| crystal | space group | theory | remark | result |
|---|---|---|---|---|
| HfPI | P3m1 | r2SCAN+rVV10 | - | unit cell volume (Z = 1) 82.16 Å³ |
| C$_4$H$_{10}$Cl$_2$N$_6$O$_4$Zn | P2$_1$/c, monoclinic | BEEF-vdW | - | unit cell volume 600.9 Å³; number of atoms in the cell 54 |
| Hf$_3$ZrMn$_2$GaSb$_2$ | Amm2, orthorhombic | PBEsol | not the ground state | unit cell volume (18 atoms) 356.6 Å³ |
| SnAs$_4$O$_{12}$ | Pbcn, orthorhombic | r2SCAN | - | unit cell volume 1102 Å³; number of atoms in the cell 68 |
| KRhS$_2$ | P-3m1, trigonal | MACE-MPA-0 (machine-learned potential) | - | unit cell volume 85.49 Å³; number of formula units Z 1; volume per atom 21.37 Å³ |
| SnPbSi$_2$O$_8$ | C2/m, monoclinic | LAK | - | unit cell volume (24 atoms) 250.4 Å³; volume per atom 10.43 Å³ |
| fcc platinum | - | GFN1-xTB (tight binding) | - | unit cell volume (4 atoms) 69.12 Å³ |
| Cd$_3$HgSe$_4$ | P-43m, cubic | PBE | - | unit cell volume 243.3 Å³; number of formula units Z 1 |
| Mg$_7$S$_5$SeTe | R3m, rhombohedral | PBEsol | - | unit cell volume (hexagonal axes, Z = 3) 793.1 Å³; volume per atom 18.88 Å³ |
| TiZnAl6 | P4/mmm | r2SCAN | - | unit cell volume (8 atoms) 125.4 Å³; volume per atom 15.68 Å³ |
| Cs$_2$Rb$_3$AgO$_2$Te | Pmm2, orthorhombic | PBEsol | - | unit cell volume (Z = 1) 315.3 Å³ |
| Hg6S5Se | P-3m1 | MACE-MPA-0 (machine-learned potential) | - | unit cell volume 267.9 Å³; number of formula units Z 1 |
| La$_4$As$_3$ | I-43d, cubic | r2SCAN | - | unit cell volume (Z = 4) 785.1 Å³ |
| CaPdZn | Imma, orthorhombic | r2SCAN | - | unit cell volume (Z = 4) 226.1 Å³ |
| NiAs-type CoSb | P63/mmc | r2SCAN | - | unit cell volume 66.08 Å³; number of atoms in the cell 4 |
| Ni$_2$TlS$_2$ | I4/mmm, tetragonal | PET-OMAD-S (machine-learned potential) | - | unit cell volume 172.9 Å³; number of formula units Z 2 |
| Ag$_3$In$_3$SnSb | Pm, monoclinic | PET-MAD-S 1.6 (machine-learned potential) | - | unit cell volume 190.6 Å³; number of atoms in the cell 8 |
| Ta$_3$Mn$_3$C | Fd-3m, cubic | PBEsol | - | unit cell volume (112 atoms) 1438 Å³ |
| lautite (CuAsS) | - | revPBE+D3(BJ) | - | unit cell volume 224.1 Å³; number of atoms in the cell 12 |
| Hf$_2$TiS$_6$ | Immm, orthorhombic | MACE-MPA-0 (machine-learned potential) | doubtful: it relaxed to a cell whose proportions differ from the given one's by over 8% | unit cell volume (Z = 2) 347.6 Å³ |
| silicon carbide | P3m1, trigonal | LDA | - | unit cell volume (8 atoms) 84.98 Å³ |
| Cs$_2$Ba$_2$NpO$_6$ | C2/m, monoclinic | r2SCAN+U | - | unit cell volume (22 atoms) 515.2 Å³; volume per atom 23.42 Å³ |
| KBa | Pm-3m, cubic | r2SCAN+D3(BJ) | - | unit cell volume (2 atoms) 139.9 Å³; volume per atom 69.93 Å³ |
| Mg$_2$ZnO$_3$ | Cmc2$_1$, orthorhombic | r2SCAN+rVV10 | - | unit cell volume 281.3 Å³; number of formula units Z 4 |
| Ir$_3$Si$_2$ | P-3m1, trigonal | PBEsol | - | unit cell volume (5 atoms) 70.06 Å³ |
| TiAg3 | Pm-3m | MACE-MPA-0 (machine-learned potential) | - | unit cell volume (Z = 1) 71.62 Å³ |
| C$_{16}$H$_{16}$CuN$_4$O$_8$ | P-1, triclinic | r2SCAN+rVV10 | - | unit cell volume 404.1 Å³; number of atoms in the cell 45; volume per atom 8.980 Å³ |
| Sr$_3$Lu$_4$O$_9$ | R3, rhombohedral | SevenNet-0 (machine-learned potential) | - | unit cell volume (hexagonal axes, Z = 3) 743.4 Å³ |
| Cu$_2$Al$_3$ | P-3m1, trigonal | SevenNet-0 (machine-learned potential) | - | unit cell volume (5 atoms) 74.51 Å³ |
| YbHCl | P4/nmm | r2SCAN | - | unit cell volume 96.96 Å³; number of formula units Z 2 |
| HfV$_5$ | Cmmm, orthorhombic | HSE06 | - | unit cell volume (12 atoms) 176.0 Å³; volume per atom 14.67 Å³ |
| LiPd$_7$ | Fm-3m, cubic | r2SCAN | - | unit cell volume 466.6 Å³; number of atoms in the cell 32 |